Calculated properties

crystal & space group & functional & remark & result \\
\hline
trigonal CrOF & No. 156 & r2SCAN+rVV10 & the magnetic order is undecided & net magnetisation 3.0 μB per formula unit \\
Ba2RuTaO6 & P4/mmm & DFT (LDA) & another spin order may be lower & total spin moment 0.85 μB per formula unit \\
cubic FeO & No. 225 & optB88-vdW & in its own antiferromagnetic order & total magnetic moment 0.00 μB per formula unit \\
orthorhombic Mn$_{2}$CuAl & No. 47 & DFT-PBEsol & another spin order may be lower & total spin moment per formula unit 5.45 μB \\